Simulation summary

* monoclinic MnRhZrO5 in Cc, no. 9: r2SCAN+U density 6.10 g/cm³, energy above competing phases 87 meV/atom
* tetragonal Fe4CoSiB2 in I4/mcm, no. 140: r²SCAN density 7.12 g/cm³, energy above competing phases 83 meV/atom, cohesive energy 5.27 eV/atom, states at Fermi level 0.72 per eV per atom